{"compound": "Er3GaS6", "space_group": "Cmc21, no. 36", "method": "r2SCAN", "remark": "signs depend on the cell's orientation", "second-harmonic generation coefficient d33 [pm/V]": -10.1, "second-harmonic generation coefficient d32 [pm/V]": 7.35, "second-harmonic generation coefficient d31 [pm/V]": 5.82}
{"compound": "Lu3Y13O24", "space_group": "P1, no. 1", "method": "r2SCAN", "remark": "signs depend on the cell's orientation", "second-harmonic generation coefficient d23 [pm/V]": 0.07, "second-harmonic generation coefficient d22 [pm/V]": -0.07, "second-harmonic generation coefficient d11 [pm/V]": -0.06, "second-harmonic generation coefficient d12 [pm/V]": 0.04, "second-harmonic generation coefficient d14 [pm/V]": 0.02, "second-harmonic generation coefficient d31 [pm/V]": -0.02}
{"compound": "AsPO5", "space_group": "P212121, no. 19", "method": "r2SCAN", "remark": "signs depend on the cell's orientation", "second-harmonic generation coefficient d14 [pm/V]": 0.28}
{"compound": "InAl2Sb3", "space_group": "Cc, no. 9", "method": "r2SCAN", "remark": "signs depend on the cell's orientation", "second-harmonic generation coefficient d33 [pm/V]": 127, "second-harmonic generation coefficient d12 [pm/V]": 88.8, "second-harmonic generation coefficient d11 [pm/V]": -88.1, "second-harmonic generation coefficient d32 [pm/V]": -62.3, "second-harmonic generation coefficient d31 [pm/V]": -61.9, "second-harmonic generation coefficient d13 [pm/V]": 1.74}
{"compound": "Cu3NbSeS3", "space_group": "R3m, no. 160", "method": "r2SCAN", "remark": "signs depend on the cell's orientation", "second-harmonic generation coefficient d33 [pm/V]": 8.54, "second-harmonic generation coefficient d31 [pm/V]": -7.36, "second-harmonic generation coefficient d22 [pm/V]": -5.27}
{"compound": "WO3", "space_group": "P212121, no. 19", "method": "r2SCAN", "remark": "signs depend on the cell's orientation", "second-harmonic generation coefficient d14 [pm/V]": -0.29}
{"compound": "Hf3SiO8", "space_group": "P-43m", "method": "r2SCAN", "remark": "signs depend on the cell's orientation", "second-harmonic generation coefficient d14 [pm/V]": -2.72}